{"compound": "Nb3Ir5", "space_group": "Cmmm", "method": "DFT (r2SCAN)", "electrons per atom (filled shells, Nb 4d)": 4.1, "band centre from the Fermi level (filled shells, Nb 4d) [eV]": -3.21, "electrons per atom (filled shells, Ir 5d)": 7.9, "band centre from the Fermi level (filled shells, Ir 5d) [eV]": -3.50}
{"compound": "CaSiF6·2H2O", "space_group": "P21/c", "method": "DFT (r2SCAN)", "electrons per atom (filled shells, F 2p)": 5.7, "band centre from the valence band top (filled shells, F 2p) [eV]": -2.35}
{"compound": "rhombohedral Co2AuSn4", "space_group": "R-3m", "method": "DFT (r2SCAN)", "electrons per atom (filled shells, Co 3d)": 8.1, "band centre from the Fermi level (filled shells, Co 3d) [eV]": -1.30, "electrons per atom (filled shells, Au 5d)": 9.6, "band centre from the Fermi level (filled shells, Au 5d) [eV]": -5.04, "electrons per atom (filled shells, Sn 5s)": 1.5, "band centre from the Fermi level (filled shells, Sn 5s) [eV]": -7.52}
{"compound": "C13H11ClF3NO2", "space_group": "P-1", "method": "r²SCAN+rVV10", "electrons per atom (filled shells, C 2p)": 2.6, "band centre from the valence band top (filled shells, C 2p) [eV]": -4.86, "electrons per atom (filled shells, H 1s)": 0.7, "band centre from the valence band top (filled shells, H 1s) [eV]": -5.08, "electrons per atom (filled shells, O 2p)": 4.6, "band centre from the valence band top (filled shells, O 2p) [eV]": -3.18}
{"compound": "orthorhombic BaLaCuTeSe2", "space_group": "Cmcm", "method": "r²SCAN+rVV10", "electrons per atom (filled shells, Ba 5p)": 6.0, "band centre from the valence band top (filled shells, Ba 5p) [eV]": -13.20, "electrons per atom (filled shells, La 5d)": 1.9, "electrons per atom (filled shells, La 4f)": 0.2, "band centre from the valence band top (filled shells, La 4f) [eV]": -1.38, "electrons per atom (filled shells, Cu 3d)": 9.8}
{"compound": "tetragonal La2Ni3PtSb4", "space_group": "P-4m2", "method": "DFT (r2SCAN)", "electrons per atom (filled shells, La 5d)": 2.3, "band centre from the Fermi level (filled shells, La 5d) [eV]": -2.82, "electrons per atom (filled shells, La 4f)": 0.2, "band centre from the Fermi level (filled shells, La 4f) [eV]": -1.82, "electrons per atom (filled shells, Ni 3d)": 9.0, "band centre from the Fermi level (filled shells, Ni 3d) [eV]": -1.94}
{"compound": "CaPd4CuGa2", "space_group": "R-3m", "method": "DFT (r2SCAN)", "electrons per atom (filled shells, Ga 4p)": 2.3, "band centre from the Fermi level (filled shells, Ga 4p) [eV]": -3.37}
{"compound": "orthorhombic La3PtGa10", "space_group": "Pmmm", "method": "DFT (r2SCAN)", "electrons per atom (filled shells, La 5d)": 2.1, "band centre from the Fermi level (filled shells, La 5d) [eV]": -2.23, "electrons per atom (filled shells, La 4f)": 0.1, "band centre from the Fermi level (filled shells, La 4f) [eV]": -1.57, "electrons per atom (filled shells, Pt 5d)": 8.9, "band centre from the Fermi level (filled shells, Pt 5d) [eV]": -4.24}
{"compound": "tetragonal LaCoCuGa2", "space_group": "P4/nmm", "method": "DFT (r2SCAN)", "electrons per atom (filled shells, Cu 3d)": 9.7, "band centre from the Fermi level (filled shells, Cu 3d) [eV]": -3.12, "electrons per atom (filled shells, Ga 4s)": 1.2, "band centre from the Fermi level (filled shells, Ga 4s) [eV]": -6.47, "electrons per atom (filled shells, Ga 4p)": 2.4, "band centre from the Fermi level (filled shells, Ga 4p) [eV]": -2.56}
{"compound": "Cs3AsBr6", "space_group": "P21/c", "method": "r²SCAN+rVV10", "electrons per atom (filled shells, Cs 5p)": 6.0, "band centre from the valence band top (filled shells, Cs 5p) [eV]": -7.00, "electrons per atom (filled shells, As 4s)": 2.0, "band centre from the valence band top (filled shells, As 4s) [eV]": -9.22, "electrons per atom (filled shells, As 4p)": 2.4, "electrons per atom (filled shells, Br 4p)": 5.5}
{"compound": "orthorhombic VRuIrPt", "space_group": "Pmmm", "method": "DFT (r2SCAN)", "electrons per atom (filled shells, Pt 5d)": 8.7, "band centre from the Fermi level (filled shells, Pt 5d) [eV]": -4.62}
{"compound": "monoclinic C10H12Cu2N10O2", "space_group": "P2_1/c", "method": "r²SCAN+rVV10", "electrons per atom (filled shells, Cu 3d)": 9.3, "band centre from the valence band top (filled shells, Cu 3d) [eV]": -1.98, "electrons per atom (filled shells, C 2p)": 2.4, "band centre from the valence band top (filled shells, C 2p) [eV]": -5.59, "electrons per atom (filled shells, O 2p)": 4.7, "band centre from the valence band top (filled shells, O 2p) [eV]": -4.12}
{"compound": "V4FeGe3", "space_group": "I4/mcm", "method": "DFT (r2SCAN)", "electrons per atom (filled shells, Ge 4p)": 3.2, "band centre from the Fermi level (filled shells, Ge 4p) [eV]": -3.87}
{"compound": "CaAu3In2", "space_group": "P6/mmm", "method": "DFT (r2SCAN)", "electrons per atom (filled shells, Au 5d)": 9.7, "band centre from the Fermi level (filled shells, Au 5d) [eV]": -4.89, "electrons per atom (filled shells, In 5s)": 1.3, "band centre from the Fermi level (filled shells, In 5s) [eV]": -6.21, "electrons per atom (filled shells, In 5p)": 2.6, "band centre from the Fermi level (filled shells, In 5p) [eV]": -3.58}
{"compound": "tetragonal Pd5SnTe", "space_group": "P4/mmm", "method": "DFT (r2SCAN)", "electrons per atom (filled shells, Pd 4d)": 9.3, "band centre from the Fermi level (filled shells, Pd 4d) [eV]": -3.13, "electrons per atom (filled shells, Sn 5s)": 1.4, "band centre from the Fermi level (filled shells, Sn 5s) [eV]": -8.28, "electrons per atom (filled shells, Sn 5p)": 2.6, "band centre from the Fermi level (filled shells, Sn 5p) [eV]": -4.21}
{"compound": "rhombohedral Zr3Fe7B2", "space_group": "R-3m", "method": "DFT (r2SCAN)", "electrons per atom (filled shells, Zr 4d)": 3.1, "band centre from the Fermi level (filled shells, Zr 4d) [eV]": -2.44, "electrons per atom (filled shells, Fe 3d)": 6.7, "band centre from the Fermi level (filled shells, Fe 3d) [eV]": -2.75, "electrons per atom (filled shells, B 2p)": 2.8, "band centre from the Fermi level (filled shells, B 2p) [eV]": -3.91}